DFT results

ordered Mg$_{0.5}$Zn$_{0.5}$Se [R3m], under biaxial strain of -2.4% in the (0001) plane
functional: PBEsol
energy relative to the unstrained structure: 9.885 meV atom⁻¹
average in-plane normal stress (+ tensile, − compressive): -2.600 GPa

Co$_2$Te$_2$ClBr [Pmm2], neutral Te vacancy defect (Vac$_{Te}$) (site 2 of 2), 24-atom simulation cell
functional: LDA
remark: doubtful
average DOS within approximately ±0.4 eV of the Fermi level: 1.048 states/eV per atom

MoWSe$_3$S [P3m1]
functional: r2SCAN+rVV10 shifted to the HSE06 gap
calculated absorption onset relative to the band gap: 0.87 eV
photon energy at which the direct absorption coefficient reaches 10 μm⁻¹: 2.07 eV
direct contribution to the absorption coefficient at 589 nm: 11 per μm
limiting efficiency of a 0.5-micrometre-thick solar cell based on the direct absorption spectrum: 12.0 %

SrZrP$_2$O$_8$ [P$\bar{1}$], Cl at the O position (Cl$_{O}$), 2i site, fractional coordinates 0.31, 0.9, 0.58, growth regime where this defect forms most readily
functional: r2SCAN with HSE06 band edges
defect formation energy ΔH$_D$,q (q = +1, E$_F$ = E$_V$): -1.31 eV
defect formation energy ΔH$_D$,q (q = 0, E$_F$ = E$_V$): 3.74 eV
defect formation energy ΔH$_D$,q (q = -1, E$_F$ = E$_V$): 7.38 eV

Cs2KNaOI2 [Immm]
functional: B3LYP+SOC
calculated bandgap energy: 3.14 eV

Ba2Zn3SnGe4 [P-4m2]
functional: r²SCAN
R(450 nm): 58 %
R(550 nm): 56 %
R(633 nm): 56 %
R(650 nm): 56 %

ThCr2Si2-type SrCo2Si2 [I4/mmm], neutral Si vacancy, 25-atom cell
functional: PBEsol
average DOS within approximately ±0.4 eV of the Fermi level: 0.617 states/eV per atom

ordered Au$_7$Sn$_{0.5}$Ge$_{0.5}$ [Amm2]
functional: r²SCAN
enthalpy of formation: 0.05 eV per atom